ordered Zr0.8Ti0.2Zn (#123)
functional: DFT (r2SCAN)
minimum Ti–Zn interatomic distance: 2.73 Å
minimum Zr–Zn interatomic distance: 2.87 Å

a-Be0.8Al0.2O1.1/1L-MoS2 heterojunction
functional: dielectric-dependent PBE0
remark: a learned potential made the glass; this method failed its lab check
computed E_g of the dielectric: 8.001 eV

MgScZn17 (#160)
functional: DFT (r2SCAN)
mean atomic volume: 15 Å³/atom

Cs3AgSn4 (P-4m2)
functional: r2SCAN+rVV10
mean atomic volume: 44 Å³/atom

rock-salt baria
functional: hybrid DFT (HSE06)
computed lowest direct band-gap energy E_dir: 3.276 eV
measured: smallest direct gap = 3.98 eV (NaCl type, single crystal, 2 K, direct gap at X point)

Cl6IrKNi (#149)
functional: r2SCAN+U+rVV10 shifted to the HSE06 gap
refractive index in the long-wavelength limit: 1.85
ε_∞: 3.44
n(589 nm): 1.90
long-wavelength birefringence: 0.061
birefringence (λ = 589 nm): 0.075
Abbe number (ν_d): 26

1T-niobium(IV) telluride, niobium-site bismuth (BiNb), x_Bi = 11.1%
functional: r2SCAN+D3(BJ)
avg. dopant–NN distance (6 neighbors): 2.967 Å

AlAuTa (#107)
functional: DFT (r2SCAN)
ħω_p (intraband, unscreened): 4.30 eV
minimum Drude plasma frequency over polarization directions: 3.17 eV
lowest plasmon energy: 17.36 eV
total solar absorptance of an opaque surface: 44 %
daylight transmission at 10 nm thickness: 20 %
hyperbolic bandwidth: 0.00 eV

Gd2O5Ti (#62)
functional: r2SCAN+U
incompressibility: 142 GPa

GaHfMgZn (#47), +2.25% biaxial strain parallel to (010)
functional: hybrid DFT (HSE06)
lowest Γ-point phonon frequency excluding acoustic modes (imaginary reported as negative): 117.0 1/cm

(11-20)-oriented BaInO6Te surface (#149), 8.2 Å thick film
functional: MS0
electronic density of states near the Fermi level (within about 0.2 eV): 0.878 states/eV per atom

C2Ce2Re (#62)
functional: DFT (r2SCAN)
Drude plasma frequency: 1.65 eV
root-mean-square Fermi velocity: 1.47 ×10⁵ m/s
ρλ: 29.7 ×10⁻¹⁶ Ω m²
minimum unscreened plasma frequency: 0.91 eV
largest principal value of ω_p: 2.04 eV
product of bulk resistivity and mean free path (ρ_0λ) along the optimal axis: 20.8 ×10⁻¹⁶ Ω m²